- SrCu2Sn2 (space group C2/m): r2SCAN rms Fermi velocity √⟨v_F²⟩ 0.75 ×10⁶ m/s, logarithmic moment ωln of the Eliashberg function 11 meV, Allen–Dynes root-mean-square phonon frequency ω2 13 meV, λ⟨(ħω)²⟩ 63 meV², energy below which phonons contribute 50% of the EPC constant λ 11 meV, high-energy cut-off of the phonon spectrum 26 meV
- PaO2 (space group Fm-3m): PBEsol+SOC rms Fermi velocity √⟨v_F²⟩ 0.19 ×10⁶ m/s, logarithmic moment ωln of the Eliashberg function 34 meV, Allen–Dynes root-mean-square phonon frequency ω2 40 meV, λ⟨(ħω)²⟩ 560 meV², energy below which phonons contribute 50% of the EPC constant λ 42 meV, high-energy cut-off of the phonon spectrum 64 meV